formula & symmetry & method & remark & K/G & v$_{l}$ [km s⁻¹] & shear sound velocity [km s⁻¹] & mean acoustic wave velocity [km s⁻¹] & Θ$_{D}$ [K] & κ$_{L}$,min [W/m-K] \\
\hline
Gd$_{2}$Mo$_{4}$O$_{15}$ & P$\bar{1}$, triclinic & r2SCAN meta-GGA & - & 1.92 & 4.67 & 2.59 & 2.89 & 347 & 0.89 \\
YIr$_{2}$Ga$_{5}$ & Immm, orthorhombic & r2SCAN meta-GGA & metallic, and in good metals electrons carry most of the heat & 3.81 & 3.95 & 1.74 & 1.97 & 226 & 0.61 \\
NiIrSi2 & Pmc21 & r2SCAN meta-GGA & metallic, and in good metals electrons carry most of the heat & 2.19 & 5.78 & 3.08 & 3.44 & 434 & 1.2 \\
NiRuGa$_{2}$ & P4/mmm, tetragonal & r2SCAN meta-GGA & metallic, and in good metals electrons carry most of the heat & 2.26 & 5.75 & 3.03 & 3.39 & 432 & 1.2 \\
Tm$_{2}$Co$_{3}$Si$_{5}$ & C2/c, monoclinic & r2SCAN meta-GGA & metallic, and in good metals electrons carry most of the heat & 1.63 & 6.06 & 3.52 & 3.91 & 480 & 1.2 \\
Sc$_{3}$TiRh$_{4}$ & P4/mmm, tetragonal & r2SCAN meta-GGA & metallic, and in good metals electrons carry most of the heat & 3.55 & 5.28 & 2.39 & 2.70 & 318 & 0.88 \\
ScZrRh & Cmcm, orthorhombic & r2SCAN meta-GGA & metallic, and in good metals electrons carry most of the heat & 2.11 & 4.99 & 2.69 & 3.00 & 335 & 0.81 \\
HfCo$_{4}$Ga$_{3}$ & P4/mmm, tetragonal & r2SCAN meta-GGA & metallic, and in good metals electrons carry most of the heat & 1.79 & 5.37 & 3.04 & 3.38 & 431 & 1.2 \\
Sc$_{3}$RhInGa$_{2}$Ge$_{2}$ & Amm2, orthorhombic & r2SCAN meta-GGA & metallic, and in good metals electrons carry most of the heat & 1.61 & 5.46 & 3.18 & 3.53 & 401 & 0.96 \\
Ba$_{4}$FeRh$_{2}$O$_{9}$ & P321, trigonal & r2SCAN+U & - & 2.18 & 5.24 & 2.80 & 3.13 & 377 & 0.99 \\
LaIr$_{2}$Si$_{2}$N & I4/mmm, tetragonal & r2SCAN meta-GGA & metallic, and in good metals electrons carry most of the heat & 2.04 & 5.70 & 3.10 & 3.46 & 409 & 1.0 \\
ScMgAuGa & F$\bar{4}$3m, cubic & r2SCAN meta-GGA & metallic, and in good metals electrons carry most of the heat & 2.57 & 4.23 & 2.14 & 2.40 & 272 & 0.68 \\